{"formula": "SnAu4Sb", "sg": "F-43m", "xc": "DFT-r2SCAN", "states at the Fermi level per eV per atom of its element (Au 5d)": 0.056, "states at the Fermi level per eV per atom of its element (Sn 5s)": 0.092, "states at the Fermi level per eV per atom of its element (Sn 5p)": 0.35, "states at the Fermi level per eV per atom of its element (Sb 5s)": 0.049, "states at the Fermi level per eV per atom of its element (Sb 5p)": 0.52}
{"formula": "RuWSc2C3", "sg": "Cm", "xc": "DFT-r2SCAN", "states at the Fermi level per eV per atom of its element (Sc 3d)": 0.39, "states at the Fermi level per eV per atom of its element (W 5d)": 0.47, "states at the Fermi level per eV per atom of its element (Ru 4d)": 0.57, "states at the Fermi level per eV per atom of its element (C 2p)": 0.14}